First-principles data

At the r²SCAN+rVV10 level, C22H12N6NiS4 (P-1) shows an occupation n_1s per H atom of 0.6, a VBM-referenced center of mass of the occupied H 1s partial DOS of -7.05 eV, an occupation n_3p per S atom of 4.2 and a VBM-referenced center of mass of the occupied S 3p partial DOS of -3.44 eV.